{"compound": "intermetallic YSc5Al6", "space_group": "Immm", "method": "r²SCAN", "B_0 [GPa]": 78}
{"compound": "Co3IrGa4", "space_group": "I4/mmm", "method": "r²SCAN", "number of electrons in occupied 3d states per Co atom": 8.0, "occupied Co 3d band centre relative to E_F [eV]": -1.85, "number of electrons in occupied 5d states per Ir atom": 8.1, "occupied Ir 5d band centre relative to E_F [eV]": -3.39, "number of electrons in occupied 4s states per Ga atom": 1.0, "occupied Ga 4s band centre relative to E_F [eV]": -8.02}
{"compound": "arsenic selenide", "space_group": "Pnma", "method": "r2SCAN+rVV10", "calculated E_g [eV]": 0.90, "expt.": "As2Se3 (amorphous): optical gap 1.76 eV (Tauc plot)"}
{"compound": "intermetallic CoPtNi6", "space_group": "P-6m2", "system": "neutral vacant nickel site (site 1 of 2), 24-atom simulation cell", "method": "BEEF-vdW", "density of states within about 0.4 eV of the Fermi energy [states/eV per atom]": 1.455, "spin polarization near E_F [%]": -68.55, "net spin magnetic moment per cell [μB]": 17.27, "largest atomic spin magnetic moment [μB]": 1.897}